At the r²SCAN level, TiPtGa₂ (Cmcm) shows a real part of the relative permittivity at 633 nm of 6.4 and an imaginary part of the dielectric function at 633 nm of 23.